Computed values

[r2SCAN+rVV10] PdSn3 in Cmce: volume of the conventional unit cell = 722.6 Å³, number of formula units Z = 8
[PBE] ScAu2NiO4 in P-3m1 (remark: not the ground state): unit cell volume = 103.9 Å³, number of atoms in the cell = 8
[r2SCAN+rVV10] CsZr3F13 in P63mc: volume of the unit cell (Z = 4) = 1017 Å³
[PET-MAD-S 1.6+D3(BJ) (machine-learned potential)] Cd3Hg3Se2Te4 in C222: cell volume = 783.7 Å³, number of formula units Z = 2
[rVV10] CrAu3 in Pm-3m: unit cell volume (4 atoms) = 71.53 Å³
[r2SCAN+U] YCr(BO3)2 in R-3: unit cell volume (hexagonal axes) = 305.7 Å³, number of formula units Z = 3, volume per atom = 10.19 Å³
[r2SCAN] Mn2RhAu2 in I4/mmm: cell volume (Z = 2) = 157.4 Å³, volume per atom = 15.74 Å³
[PET-MAD-S 1.6 (machine-learned potential)] Ga3Al3P2As4 in P3m1: unit cell volume = 264.5 Å³, number of formula units Z = 1, volume per atom = 22.04 Å³
[HSE06] Mg2YLu2In in P3m1: volume of the conventional unit cell = 156.0 Å³, number of atoms in the cell = 6
[PBE] LaAuSn in P6_3mc: volume of the conventional unit cell = 159.4 Å³, number of atoms in the cell = 6, volume per atom = 26.57 Å³
[r2SCAN] Ag2Au in Cmcm: unit-cell volume (12 atoms) = 208.8 Å³
[vdW-DF-cx] NaLi2Sb in Fm-3m: unit cell volume = 323.8 Å³, number of formula units Z = 4
[CHGNet 0.3.0 (machine-learned potential)] Ba2LaIrO6 in C2/m: unit cell volume (20 atoms) = 323.1 Å³
[PBE] Pd2B2O in I4/mmm: cell volume = 141.6 Å³, number of atoms in the cell = 10
[r2SCAN+D3(BJ)] HfZrMoS6 in P312 (remark: doubtful: the cells may be in different spin or electronic states, so their differences needn't come from the stated change): cell volume V = 184.2 Å³, number of formula units Z = 1, volume per atom = 20.47 Å³
[r2SCAN+rVV10] CaAlBi in P4/nmm: volume of the unit cell (6 atoms) = 164.3 Å³
[PET-MAD-S 1.6 (machine-learned potential)] KLaNb2O6 in P4/mmm: volume of the unit cell (10 atoms) = 131.4 Å³, volume per atom = 13.14 Å³
[GFN1-xTB (tight binding)] WSSe in P3m1: unit cell volume = 214.3 Å³, number of formula units Z = 4, volume per atom = 17.86 Å³
[rigid-ion Morse (force field)] Mg3Zn2O5 in C2/m: volume of the unit cell = 186.7 Å³, number of formula units Z = 2
[r2SCAN] IrSbTe in P2_13: conventional cell volume = 268.1 Å³, number of atoms in the cell = 12
[r2SCAN] Ag2AlF5 in Immm: unit cell volume = 206.5 Å³, number of formula units Z = 2, volume per atom = 12.91 Å³
[PBE] Pd2Ni2GeSi3 in Pm: unit-cell volume = 112.2 Å³, number of atoms in the cell = 8
[PET-OMat-S (machine-learned potential)] Ta4NbN5 in P-6m2: unit cell volume = 109.8 Å³, number of formula units Z = 1
[MS-B86bl] Sr2CaZn in P4mm: unit cell volume = 163.5 Å³, number of atoms in the cell = 4